Computed values

Compound & Space group & Functional & Result \\
\hline
La$_{2}$Ag$_{7}$Al$_{3}$ & P2/m & r2SCAN & density of electronic states at ε$_{F}$ 0.43 per eV per atom \\
C$_{32}$H$_{28}$F$_{6}$N$_{8}$O$_{4}$Zn & P$\bar{1}$ & r²SCAN+rVV10 & pressure coefficient of the band gap dE_g/dP -63.0 meV/GPa; calculated bandgap volume deformation potential α$_{V}$ 0.84 eV; calculated dE_g^dir/d ln V 0.89 eV; inverse volume compressibility 13.3 GPa \\